Q: What does GGA-PBEsol give for La₃ScAl₅Ga₆ (F222)?
A: The formation energy is -0.54 eV/atom.

Task: estimate the r²SCAN result for Mg₄Rh₂Ag (R3̄m).
Answer: formation energy -0.32 eV/atom

Task: estimate the r²SCAN result for ZnMnS₂ (I4̄2d).
Answer: formation energy -1.04 eV/atom

Q: What does r²SCAN give for InGaTe₂ (P3m1) (remark: doubtful: it includes the strain energy of another functional's geometry)?
A: The formation energy is -0.43 eV/atom.

Q: What does r2SCAN+rVV10 give for CsTm5Te8 (C2/m)?
A: The formation energy is -1.65 eV/atom.

Q: What does PET-OMat-S (machine-learned potential) give for Ag₂GeSTe₂ (Cmc2₁)?
A: The formation energy is -0.11 eV/atom.

Task: estimate the r²SCAN result for Y₁₅WPt₁₆P₁₆ (Fmm2).
Answer: formation energy -1.41 eV/atom

Task: estimate the r²SCAN result for Sr₂SiN₂ (Cmce).
Answer: formation energy -1.02 eV/atom

Task: estimate the r²SCAN result for ZrVGe (P4/nmm).
Answer: formation energy -0.76 eV/atom

Task: estimate the r²SCAN result for Hf2VRu5B2 (P4/mbm).
Answer: formation energy -0.72 eV/atom

Task: estimate the r2SCAN+rVV10 result for SeO (C2).
Answer: formation energy -0.40 eV/atom

Task: estimate the r2SCAN+rVV10 result for Cs₃CeAc₃Se₈ (R3̄m).
Answer: formation energy -2.03 eV/atom

Q: What does r²SCAN give for TaRhB (Cmcm)?
A: The formation energy is -0.67 eV/atom.

Q: What does GGA-PBEsol give for BaAu₂SiS₃Se (P1) (P1 site ordering, fraction of unlike pairs = 40%)?
A: The formation energy is -0.82 eV/atom.

Q: What does PET-MAD-S 1.6 (machine-learned potential) give for KAgPCl6 (C2)?
A: The formation energy is -0.93 eV/atom.

Q: What does rVV10 give for H₄SnP₂F₂ (C2/m)?
A: The formation energy is -0.67 eV/atom.